Reported measurements

Q: What unit cell volume has been measured for RbCl (NaCl type (B1), Fm-3m, 8 atoms per cell)?
A: 282.3 Å³.